## barium bismuth oxide Ba2Bi2O7 (Imma), O interstitial
r2SCAN with HSE06 band edges results
no. of unpaired e⁻ (charge +2): 0.00
no. of unpaired e⁻ (charge +1): 1
no. of unpaired e⁻ (charge 0): 0.00

## RbSn2Br5 (I4/mcm)
r2SCAN+rVV10 results
me*: 0.43 m_e

## BaSrTeS (R3m)
r2SCAN+rVV10 and r2SCAN results
mean energy of the longitudinal polar phonons: 26 meV

## Hf2PdAl3 (R-3m)
LDA results
ΔEf: -0.6 eV/atom

## palladium tin phosphide Pd8SnP2 (C2/m)
r²SCAN results
closest Pd–P contact distance: 2.33 Å
closest Pd–Sn contact distance: 2.68 Å

## TiSnS2 (R-3m)
r²SCAN results
ΔEf: -1.1 eV/atom

## HfPt2S4Se2 (P-3m1)
BEEF-vdW results
remark: doubtful: it relaxed to a cell whose proportions differ from the given one's by over 8%
lowest ω_opt(Γ) (< 0 if imaginary): 10.42 cm⁻¹

## Li5NCl2 (R-3m)
r²SCAN results
εs: 10

## sodium thallium chloride Na6TlCl8 (Fm-3m)
r2SCAN+rVV10 results
average net Bader charge per Na atom: 0.88 e
average net Bader charge per Tl atom: 0.98 e
average net Bader charge per Cl atom: -0.78 e

## ZnBe2Te3 (I-4m2)
r²SCAN results
ΔEf: -0.5 eV/atom

## Y8RuCu2 intermetallic (C2/m)
r²SCAN results
DOS at the Fermi level: 0.64 per eV per atom

## LaYCN2O2 (P3m1)
HSE results
ΔEf: -2.3 eV/atom

## cesium thallium iridium fluoride Cs2TlIrF6 (Fm-3m)
r2SCAN shifted to the HSE06 gap results
static refractive index n(0): 1.68
high-frequency dielectric constant: 2.84
refractive index at a wavelength of 589 nm: 1.71
Abbe no.: 41
photon energy at which the direct absorption coefficient reaches 1 μm⁻¹: 4.23 eV
calculated absorption onset energy minus bandgap: 0.04 eV

## scandium rhodium silicide Sc2Rh5Si (Pbam)
r²SCAN results
intraband plasma frequency: 3.31 eV
root mean square (RMS) electron velocity on the Fermi surface: 3.51 ×10⁵ m/s
interconnect figure of merit ρλ: 16.8 ×10⁻¹⁶ Ω m²
minimum plasma energy ħω_p: 2.73 eV
Drude plasma energy (maximum over directions): 3.62 eV
product of resistivity and electron mean free path along the most favourable axis: 13.7 ×10⁻¹⁶ Ω m²

## Sc10PdAg3 (P63/mmc)
r²SCAN results
closest Sc–Pd contact distance: 2.63 Å
closest Sc–Ag contact distance: 2.86 Å

## Ba6Fe8S15 (I4/m), (100) surface, ending in S over half a plane of Ba, 2 S and 2 Fe
r²SCAN results
surface energy per unit area: 0.5 J m-2